Calculated properties

We ran r2SCAN+rVV10 on AlRb6Sb3 (space group P2_1/m) and found that its net magnetic moment per f.u. is 0.00 μB.

We ran r2SCAN meta-GGA on B6Pd12Sc (space group Cmc2_1) and found that its net magnetic moment per f.u. is 0.00 μB.

We ran r2SCAN meta-GGA on SnGe2Si (space group P-4m2) and found that its net magnetic moment per f.u. is 0.00 μB.

When CaAs2P (space group P-1) is calculated with r2SCAN meta-GGA, the net magnetic moment per f.u. is 0.00 μB.

When CrN2Na2 (space group Ibam) is calculated with DFT (PBEsol) (remark: the magnetic order is undecided), the net magnetic moment per f.u. is 0.42 μB.

When Pt5Sn4Zr4 (space group P-43m) is calculated with r2SCAN meta-GGA, the net magnetic moment per f.u. is 0.00 μB.

We ran DFT (PBE) on CFe2O (space group R-3m) (remark: another spin order may be lower) and found that its net magnetic moment per f.u. is 3.94 μB.

When Au38RbY18 (space group P4/mmm) is calculated with r2SCAN meta-GGA, the net magnetic moment per f.u. is 0.00 μB.

When K2NiSe4Ta (space group C2/c) is calculated with r2SCAN+rVV10 (remark: the magnetic order is undecided), the net magnetic moment per f.u. is 1.00 μB.

We ran HSE06 hybrid DFT on Fe2GaNi (space group F-43m) and found that its net magnetic moment per f.u. is 5.85 μB.

We ran r2SCAN meta-GGA on Sc2SbTe (space group P-6m2) and found that its net magnetic moment per f.u. is 0.00 μB.

We ran r2SCAN meta-GGA on Sb4Sc3Ti (space group Cmmm) and found that its net magnetic moment per f.u. is 0.00 μB.